| Compound | Symmetry | Case | experimental value | Functional | Remark | Result |
|---|---|---|---|---|---|---|
| Y4InGaO | Cmcm | - | - | r2SCAN | - | R at λ = 450 nm 43 %; R at λ = 550 nm 46 %; R at λ = 633 nm 51 %; R at λ = 650 nm 51 % |
| Sn2CdMgAs4 | I-4 | holes | - | HSE06 with spin–orbit coupling | - | thermopower at 600 K for a doping level of 1e+18 cm⁻³ 567 uV/K; thermopower at 600 K for a doping level of 1e+19 cm⁻³ 372 uV/K; thermopower at 600 K for a doping level of 1e+20 cm⁻³ 196 uV/K; thermopower at 600 K for a doping level of 1e+21 cm⁻³ 81 uV/K |
| PmRbF4 | Pnma | - | - | r2SCAN shifted to the HSE06 gap | - | real part of the refractive index for E ∥ a at 589 nm 1.53; refractive index n_b at 589 nm 1.54; refractive index at 589 nm for light polarized along c 1.54 |
| BaGeS3 | P21/c | - | BaGeS3 (orthorhombic): density 3.8 g/cm³ | r2SCAN+rVV10 | - | shear elastic modulus 14.1 GPa; elastic modulus 36.7 GPa; negative ratio of transverse to axial strain 0.30; crystal density 3.84 g/cm³; bulk modulus B 26.7 GPa; universal elastic anisotropy (A_U) 2.4 |
| amorphous Fe72Zr13Si15 (at.%) | - | - | - | r2SCAN | a learned potential made the glass | volumetric mass density 7.03 g/cm³ |
| CuAg3F6 | P21/c | - | - | HSE06 | - | ion-clamped dielectric constant 5.20; RI 2.28; optical anisotropy Δn 0.167; sub-bandgap reflectance 0.152; electronic polarizability 18.7 Å³ per formula unit |
| TlIO3 | R3m | - | - | PET-OMAD-S (machine-learned potential) | without LO-TO splitting | highest Γ-point phonon frequency 639 1/cm |
| C27H20Br2O3 | P1 | - | - | r2SCAN+rVV10 | - | electron DOS mass m_de 17 m_e; N_c at 300 K 1.7e+21 cm^-3; energy separation between the two lowest conduction bands 0.38 eV; valence-band hole effective mass 15 m_e; valence-band density-of-states effective mass 10 m_e; N_V (300 K) 8.3e+20 cm^-3 |
| Sn4Ni5Ba2 | C2/m | - | - | r2SCAN | - | heat of formation -0.3 eV/atom |
| BiGa3Au4Ba2 | P-4m2 | - | - | r2SCAN | - | R at λ = 450 nm 59 %; R at λ = 550 nm 61 %; R at λ = 633 nm 64 %; R at λ = 650 nm 64 % |
| AlTiNi2 | Fm-3m | - | - | revPBE+D3 | - | local spin moment on Ni 0.00 μ_B |
| cubic NbO(100) on top of inverse perovskite Ti3InN(100) | - | - | - | r2SCAN+rVV10 | - | ideal work of separation (W_sep) 5.06 J/m2; minimum atom–atom distance between film and substrate 2.14 Å; contact potential V_c -0.300 eV |
| In5P3Te3 | Pmm2 | - | - | r2SCAN+rVV10 | - | imaginary dielectric function ε_2 (interband only) at 0.5 eV 0.56; imaginary dielectric function ε_2 (interband only) at 0.75 eV 0.36; imaginary dielectric function ε_2 (interband only) at 1 eV 0.39; imaginary dielectric function ε_2 (interband only) at 1.25 eV 1.4; imaginary dielectric function ε_2 (interband only) at 1.5 eV 1.7; imaginary dielectric function ε_2 (interband only) at 2 eV 4.0 |
| GaGeAsSe | P3m1 | - | - | r2SCAN+rVV10 | - | elastic constant C11 118 GPa; elastic constant C12 26.9 GPa; elastic constant C13 14.3 GPa; elastic constant C33 26.2 GPa; elastic constant C44 10.8 GPa; elastic constant C14 -6.1 GPa |
| A15 V3Sb | - | Ga_Sb center, 1 in 8 | - | rev-vdW-DF2 | - | average DOS within approximately ±0.4 eV of the Fermi level 1.063 states/eV per atom |
| InPt6Mo | P4/mmm | - | - | r2SCAN with spin–orbit coupling | - | μ₀M_spin 0.10 T |